Simulation summary

| formula | symmetry | theory | result |
|---|---|---|---|
| triclinic ordered AlGe0.5Si0.5Se3 | No. 1 | r2SCAN+rVV10 | unit cell volume 267.9 Å³; number of atoms in the cell 10 |
| monoclinic CaV2O6 (calcium metavanadate) | No. 12 | PBEsol+U | unit cell volume (18 atoms) 250.6 Å³ |
| rhombohedral MoInO2 | No. 166 | PBEsol | unit cell volume (hexagonal axes) 155.1 Å³; number of atoms in the cell 12 |
| orthorhombic YSc2Ni | No. 71 | r2SCAN | cell volume 177.1 Å³; number of formula units Z 2 |
| rhombohedral NaNbO3 (sodium niobate) | No. 160 | PBEsol | unit cell volume (hexagonal axes) 185.1 Å³; number of atoms in the cell 15 |
| CoGe2 | P-3m1 | MACE-MPA-0 (machine-learned potential) | unit cell volume (3 atoms) 45.45 Å³; volume per atom 15.15 Å³ |
| SiO2 | I4/mcm | r2SCAN+rVV10 | unit cell volume (Z = 4) 148.0 Å³; volume per atom 12.33 Å³ |
| Cd2SnSiSb4 | I-4 | r2SCAN | conventional cell volume 521.8 Å³; number of formula units Z 2; volume per atom 32.61 Å³ |